r2SCAN+rVV10 predicts that Br2OTl4 (space group C2/m) has a density of 8.36 g/cm³, an energy above competing phases of 101 meV/atom and a cohesive energy of 2.91 eV/atom.

r2SCAN predicts that RhTaO4 (space group I41md) has a density of 8.58 g/cm³ and a cohesive energy of 6.31 eV/atom.

r2SCAN+rVV10 gives Cl2InTl (space group Fm-3m) a density of 5.98 g/cm³, an energy above competing phases of 50 meV/atom and a cohesive energy of 2.99 eV/atom.

r2SCAN gives Ca2ScFe2Si3 (space group Cmcm) a density of 3.53 g/cm³, an energy above competing phases of 137 meV/atom, a cohesive energy of 4.36 eV/atom and a states at Fermi level of 0.42 per eV per atom.